{"compound": "TlZr₂Ge₂Te₂", "space_group": "#139", "method": "DFT-r2SCAN", "total magnetic moment [μB per formula unit]": 0.24}
{"compound": "Cu₄Si₄As₄SeS₃", "space_group": "#8", "method": "DFT-HSE06", "total magnetic moment [μB per formula unit]": 0.00}
{"compound": "Li2CaPd2O4", "space_group": "C2/m", "method": "DFT-r2SCAN", "total magnetic moment [μB per formula unit]": 0.00}
{"compound": "Cu₂Ca₃N₃", "space_group": "#139", "method": "DFT-PBE", "total magnetic moment [μB per formula unit]": 0.00}
{"compound": "Pd₅V", "space_group": "#65", "method": "DFT (LDA)", "remark": "other calculations of this phase find no net moment", "total magnetic moment [μB per formula unit]": 0.83}
{"compound": "ReMo₄S₉Te", "space_group": "#8", "method": "HSE03", "remark": "another spin order may be lower", "total magnetic moment [μB per formula unit]": 0.58}
{"compound": "calcium lanthanum sulphide", "space_group": "#122", "method": "r²SCAN+rVV10", "total magnetic moment [μB per formula unit]": 0.00}
{"compound": "Al₂Co₄ScZr", "space_group": "#123", "method": "DFT-HSE06", "remark": "another spin order may be lower", "total magnetic moment [μB per formula unit]": 4.66}
{"compound": "SbTe2", "space_group": "C2/m", "method": "DFT-r2SCAN", "total magnetic moment [μB per formula unit]": 0.00}
{"compound": "O3-type sodium chromium oxide", "method": "DFT-PBE", "total magnetic moment [μB per formula unit]": 0.00}
{"compound": "Na2PdH6", "space_group": "Fm-3m", "method": "DFT-r2SCAN", "total magnetic moment [μB per formula unit]": 0.00}
{"compound": "FeCoPt2Ni4", "space_group": "C222", "method": "DFT-PBEsol", "remark": "another spin order may be lower", "total magnetic moment [μB per formula unit]": 7.85}
{"compound": "Ta₇Cs₄Se₁₄", "space_group": "#176", "method": "DFT-r2SCAN", "total magnetic moment [μB per formula unit]": 0.00}
{"compound": "Ba7O4I6", "space_group": "Cm", "method": "r²SCAN+rVV10", "total magnetic moment [μB per formula unit]": 0.00}
{"compound": "Ga₃Ni₂La", "space_group": "#191", "method": "DFT-r2SCAN", "total magnetic moment [μB per formula unit]": 0.00}
{"compound": "As₂Te₂IBr", "space_group": "#156", "method": "r²SCAN+rVV10", "total magnetic moment [μB per formula unit]": 0.00}